Calculated properties

- LiMgZnGa in F-43m, No. 216: r²SCAN calculated E_g 0.00 eV
- Cs4Cd2Br3Cl5 in Pm: r²SCAN calculated E_g 4.40 eV
- InGaSb2 in P3m1, at 1 GPa: GGA-PBE calculated E_g 0.00 eV; vs lab value: Ga0.5In0.5Sb (alloy, F-43m) at ambient pressure: band gap = 0.43 eV
- Ga8P6Se2S in C222_1, No. 20: HSE calculated E_g 2.44 eV
- CdSiAs2 in Pna21, start: HSE06: GW (G₀W₀@HSE06) calculated E_g 1.88 eV; vs lab value: CdSiAs2 (I-42d): band gap = 1.52 eV
- CaEuBeO3 in C2/m: r²SCAN calculated E_g 0.30 eV
- ordered K0.5Na0.5Br in R-3m, No. 166, start: r²SCAN: GW (G₀W₀@r2SCAN) calculated E_g 7.37 eV
- cristobalite-like boron phosphate, biaxial ε_∥ = +3%, (100) plane: GLLB-SC calculated E_g 11.51 eV